cubic K2TeBr6 in Fm-3m / r2SCAN+rVV10 / unit cell volume (Z = 4): 1197 Å³
barium zirconium vanadium oxide (BaZrV2O8) in P-3m1 / r2SCAN / unit cell volume: 200.8 Å³ / number of atoms in the cell: 12